DFT results

According to DFT (r2SCAN), V3HfCN3 [P4/mmm] has an average volume per atom of 9.9 Å3/atom.
According to PBE0, CsLiZnS2 [I-4m2] has an average volume per atom of 23.3 Å3/atom.
At the r2SCAN+U level, Fe3Sb(PO4)6 [R3] shows an average volume per atom of 13.2 Å3/atom.
At the DFT (r2SCAN) level, the Hf-Ta-Ga compound HfTaGa [Fmmm] shows an average volume per atom of 17.9 Å3/atom.
At the DFT (r2SCAN) level, the niobium vanadium silicide Nb2VSi2 [P4/mbm] shows an average volume per atom of 15.0 Å3/atom.
At the DFT (r2SCAN) level, the bismuth platinum telluride BiPt2Te3 [P-3m1] shows an average volume per atom of 26.0 Å3/atom.
At the DFT (r2SCAN) level, the Ni-Pt-Au-Sn compound NiPtAu2Sn6 [P21/c] shows an average volume per atom of 22.2 Å3/atom.
At the DFT (r2SCAN) level, Ti4RhC2S [P-6m2] shows an average volume per atom of 12.6 Å3/atom.
At the DFT (r2SCAN) level, Y2VZnN [P4/mmm] shows an average volume per atom of 18.7 Å3/atom.
At the r2SCAN+rVV10 level, the potassium yttrium indium sulfide K3Y2InS6 [C2/m] shows an average volume per atom of 24.9 Å3/atom.
At the DFT (r2SCAN) level, the Ni-Cu compound Ni3Cu [I4/mmm] shows an average volume per atom of 10.7 Å3/atom.
According to DFT (LDA), Ti4SiC2As [P-6m2] has an average volume per atom of 12.5 Å3/atom.
According to r2SCAN+U, the strontium indium neptunium bromide SrIn2NpBr8 [P2/m] has an average volume per atom of 39.4 Å3/atom.
According to DFT (LDA), BaMgZn [P4/nmm] has an average volume per atom of 28.1 Å3/atom.
At the DFT (r2SCAN) level, Sc8Cu2Al [C2/m] shows an average volume per atom of 21.1 Å3/atom.
At the BLYP level, the Fe-Co-Pd compound Fe2CoPd [Cmmm] shows an average volume per atom of 13.3 Å3/atom.
According to DFT (r2SCAN), BaSrCrTaO6 [F-43m] (at 4 gigapascals) (remark: not the ground state) has an average volume per atom of 12.4 Å3/atom.
At the HISS level, CdInPSe [R3m] shows an average volume per atom of 26.7 Å3/atom.
According to r2SCAN+U, the cesium lanthanum cobalt oxide CsLaCoO4 [P21/m] has an average volume per atom of 19.8 Å3/atom.
At the MACE-MPA-0 (machine-learned potential) level, Sb2GaP2As [I4mm] shows an average volume per atom of 22.4 Å3/atom.
According to DFT (r2SCAN), Ti5NbC2 [Pm] has an average volume per atom of 14.8 Å3/atom.
According to DFT (PBEsol), the Ta-Pt-Tl compound TaPtTl [F-43m] has an average volume per atom of 20.3 Å3/atom.
At the DFT (PBEsol) level, the barium tungsten oxide Ba2WO5 [Pnma] shows an average volume per atom of 15.0 Å3/atom.
At the r2SCAN+D4 level, Sb8Te [P-3m1] shows an average volume per atom of 29.5 Å3/atom.